DFT results

Crystal & Space group & System & Theory & Result \\
\hline
xenotime TbPO4 & - & - & r2SCAN meta-GGA & B/G 2.38; longitudinal elastic wave velocity (v_l) 6.43 km s⁻¹; transverse wave speed c_T 3.34 km s⁻¹; Debye-averaged speed of sound 3.73 km s⁻¹; Debye temperature θ_D 484 K; κ_min 1.4 W m⁻¹ K⁻¹ \\
Fe4SbAs & Imma, no. 74 & - & GGA-PBEsol & minimum optical phonon frequency ω_min at the Γ point (imaginary modes negative) 52.89 cm⁻¹ \\
Rb5Cs3H8 & R-3m, no. 166 & - & r²SCAN+rVV10 & G 8.1 GPa; E 19.7 GPa; ν 0.22; D_calc 3.08 g/cc; hydrostatic bulk modulus 11.9 GPa; Ranganathan–Ostoja-Starzewski anisotropy index 0.94 \\
ZnFe3O13P3 & P2_1/m, no. 11 & - & r²SCAN+U & net magnetization 0.2 μB/atom \\
Si5C3Ge2 & I-4m2, no. 119 & (001) biaxial strain, ε = +0.8% & HSE06 hybrid DFT & volume 14 Å³ per atom \\
Cr2Ta5 & C2/m, no. 12 & - & r2SCAN meta-GGA & bulk modulus 215 GPa \\
Hf4FeS8 & C2/m, no. 12 & - & r2SCAN meta-GGA & net magnetization 0.0 μB/atom \\
GaMg4Ba2Si3 & P-4m2, no. 115 & - & r2SCAN meta-GGA & interband ε_2 averaged over 800–2500 nm 14 \\
MoNbSSe3 & P3m1, no. 156 & - & r²SCAN+rVV10 & density of states N(E) averaged over approximately E_F ± 0.2 eV 0.449 states/eV per atom \\
Ag5Mg3F12 & P-62m & - & r2SCAN meta-GGA & plasma frequency 0.67 eV; v_F,rms 0.70 ×10⁵ m/s; ρλ 89.5 ×10⁻¹⁶ Ω m²; ω_p,min 0.40 eV; ω_p,max 1.00 eV; best-axis ρλ 40.7 ×10⁻¹⁶ Ω m² \\
Ta4O & C2/m & (110) surface & GGA-PBEsol & vacuum work function 4.5 eV \\
AlVTi2C2 & P3m1, no. 156 & lattice fixed to that of Ti2NbAlC2 & r2SCAN meta-GGA & mean nearest-neighbor separation 2.236 angstrom; mean radius of the first coordination shell around the vanadium site 2.122 angstrom \\
NaH & F-43m, no. 216 & - & HSE06 hybrid DFT & computed bandgap energy 4.6 eV \\
La4N2Se3 & C2/c & at 600 K & r²SCAN+rVV10 & lattice thermal conductivity κ_L 1.4 W m⁻¹ K⁻¹; isotopically pure lattice thermal conductivity 1.4 W m⁻¹ K⁻¹; phonon thermal conductivity for a grain size of 100 nm 1.2 W m⁻¹ K⁻¹; phonon thermal diffusivity D_ph 0.86 mm²/s; C_V/V 1.60 MJ/(m³ K); heat-capacity-weighted relative anharmonic linewidth (% of phonon frequency) 3.3 \\
pyrophanite (TiMnO3) & R-3, no. 148 & - & r²SCAN+U & Bader volume averaged over Mn sites 9.8 Å3; Bader volume averaged over Ti sites 7.0 Å3; Bader volume averaged over O sites 12.6 Å3 \\
AlLaO3 & Cmcm, no. 63 & magnesium on the lanthanum site, 8e position (0.33, 0, 0), grown under conditions most conducive to this defect & r²SCAN with HSE06 band edges & ΔH_f (E_F = E_VBM + E_g/2) 1.77 eV \\